First-principles data

Q: What does HSE06 give for Al3WTi2 [P2/m, no. 10]?
A: The volume of the conventional unit cell is 93.47 Å³ and the number of formula units Z is 1.

Q: What does rev-vdW-DF2 give for alpha-GeSe [Pnma, no. 62]?
A: The volume of the conventional unit cell (8 atoms) is 187.4 Å³.

Task: estimate the PBE0 result for Li10SrLa4Al4SiO20 [Cm].
Answer: volume of the conventional unit cell 895.2 Å³, number of atoms in the cell 80 and volume per atom 11.19 Å³

Q: What does optB86b-vdW give for SnLu2Br8 [C2/m, no. 12]?
A: The volume of the conventional unit cell is 733.0 Å³, the number of formula units Z is 2 and the volume per atom is 33.32 Å³.

Task: estimate the r2SCAN+U+rVV10 result for CrNaRb2F5 [I4/mmm, no. 139].
Answer: volume of the conventional unit cell 584.6 Å³ and number of atoms in the cell 36

Task: estimate the optB88-vdW result for VIr3 [P63/mmc].
Answer: volume of the conventional unit cell (Z = 2) 113.1 Å³ and volume per atom 14.14 Å³

Q: What does HSE06 give for Ni3Nb4 [P6/mmm, no. 191]?
A: The volume of the conventional unit cell (7 atoms) is 101.2 Å³.

Task: estimate the r2SCAN+rVV10 result for ScLaSb [P4/nmm, no. 129].
Answer: volume of the conventional unit cell 170.4 Å³, number of formula units Z 2 and volume per atom 28.40 Å³

Q: What does r²SCAN give for HgTiN2 [P63/mmc]?
A: The volume of the conventional unit cell (Z = 2) is 104.4 Å³.

Q: What does PBE+D3(BJ) give for InSbSTe2 [R3m]?
A: The volume of the conventional unit cell (hexagonal axes, 15 atoms) is 419.1 Å³ and the volume per atom is 27.94 Å³.

Q: What does PBEsol give for PdZr2H2 [I4/mmm, no. 139]?
A: The volume of the conventional unit cell (Z = 2) is 125.5 Å³.

Task: estimate the TM result for YZrAs2 [R-3m].
Answer: volume of the conventional unit cell (hexagonal axes, 12 atoms) 261.0 Å³

Q: What does r²SCAN give for Fe2YSrO5 [P4/mmm, no. 123]?
A: The volume of the conventional unit cell is 110.1 Å³ and the number of atoms in the cell is 9.

Task: estimate the HSEsol result for Lu2BaTe4 [Pnma, no. 62].
Answer: volume of the conventional unit cell 934.9 Å³, number of atoms in the cell 28 and volume per atom 33.39 Å³

Task: estimate the r²SCAN result for Sn3Pd4La2Sb [P-4m2, no. 115].
Answer: volume of the conventional unit cell 228.9 Å³ and number of atoms in the cell 10

Task: estimate the PBEsol result for Hf2TiSnB4 [R-3m].
Answer: volume of the conventional unit cell (hexagonal axes, 24 atoms) 289.2 Å³ and volume per atom 12.05 Å³

Q: What does r2SCAN-L give for Pb2MoTi3 [Cmmm, no. 65]?
A: The volume of the conventional unit cell is 225.1 Å³ and the number of formula units Z is 2.

Q: What does HSEsol give for epsilon-FeSi [P213]?
A: The volume of the conventional unit cell is 88.24 Å³, the number of atoms in the cell is 8 and the volume per atom is 11.03 Å³.

Task: estimate the HSE06 result for PdSi [F-43m, no. 216].
Answer: volume of the conventional unit cell 157.4 Å³, number of atoms in the cell 8 and volume per atom 19.68 Å³

Q: What does PBE give for BiSrBa [Imm2, no. 44]?
A: The volume of the conventional unit cell (12 atoms) is 521.3 Å³.

Task: estimate the PET-MAD-S 1.6 (machine-learned potential) result for ordered Zr0.5Ti0.5O2 [P-4m2, no. 115].
Answer: volume of the conventional unit cell (6 atoms) 63.69 Å³ and volume per atom 10.61 Å³

Task: estimate the r²SCAN result for InFe3Te3 [P2_1/m, no. 11].
Answer: volume of the conventional unit cell 325.5 Å³ and number of formula units Z 2

Q: What does PET-OMat-S (machine-learned potential) give for MgPb2SnTeS3 [Pm]?
A: The volume of the conventional unit cell (Z = 1) is 216.4 Å³ and the volume per atom is 27.05 Å³.

Q: What does PBEsol give for pyrite-type RuS2?
A: The volume of the conventional unit cell is 173.8 Å³ and the number of atoms in the cell is 12.

Task: estimate the r²SCAN result for In3Pt12Ti [P4/mmm, no. 123].
Answer: volume of the conventional unit cell 254.1 Å³ and number of formula units Z 1

Task: estimate the r²SCAN result for CuBO2 [I-42d, no. 122].
Answer: volume of the conventional unit cell 128.3 Å³ and number of atoms in the cell 16

Task: estimate the r²SCAN result for MgCu6Ge [Amm2, no. 38].
Answer: volume of the conventional unit cell (Z = 6) 604.3 Å³

Task: estimate the PBEsol+U result for HfSi3O8 [R3m, no. 160].
Answer: volume of the conventional unit cell (hexagonal axes, 36 atoms) 720.9 Å³

Q: What does HSE06 give for ordered Ta0.25Nb0.75As [C2, no. 5]?
A: The volume of the conventional unit cell (16 atoms) is 275.6 Å³.

Task: estimate the r²SCAN result for BiFe5Se4 [Immm, no. 71] (remark: not the ground state).
Answer: volume of the conventional unit cell 379.3 Å³ and number of atoms in the cell 20

Task: estimate the TM result for ZnAg2SiS2Te2 [C2, no. 5].
Answer: volume of the conventional unit cell (Z = 2) 381.5 Å³

Task: estimate the r²SCAN result for Zn4CaSrP4 [C2/m, no. 12].
Answer: volume of the conventional unit cell (20 atoms) 395.4 Å³ and volume per atom 19.77 Å³